| Crystal | Space group | System | Functional | Remark | Result |
|---|---|---|---|---|---|
| ordered NiGe<sub>0.5</sub>Si<sub>0.5</sub> | Pmn2<sub>1</sub> | interstitial H atom | LDA | - | binding energy of one added H atom -0.64 eV; volume that one added H atom takes up 3.1 Å³; change of the cell's net moment with one H atom added 0.00 μB |
| Sn<sub>3</sub>HgSbP | P2<sub>1</sub>/m | interstitial H atom | r2SCAN+rVV10 | - | binding energy of one added H atom -0.52 eV; volume that one added H atom takes up 5.6 Å³; change of the cell's net moment with one H atom added 0.00 μB |
| TiCu2P | I41/amd | interstitial H | r²SCAN | in a cell of 32 atoms | binding energy of one added H atom -0.49 eV; volume that one added H atom takes up 2.6 Å³ |